Computed values

In₃ScY₆ (P2₁/m) / r²SCAN / formation energy -0.37 eV/atom